| compound | space group | functional | lowest optical phonon at the zone centre (negative if imaginary) [cm⁻¹] | mean linear thermal expansion coefficient at 300 K [10⁻⁶/K] | thermal expansion coefficient across the c axis at 300 K [10⁻⁶/K] | thermal expansion coefficient along the c axis at 300 K [10⁻⁶/K] | mean Grüneisen parameter at 300 K | heat capacity at constant pressure at 300 K [J/(mol K)] |
|---|---|---|---|---|---|---|---|---|
| MgZn2O3 | #164 | DFT (PBEsol) | 119.7 | 12.51 | 12.19 | 13.15 | 1.878 | 126.12 |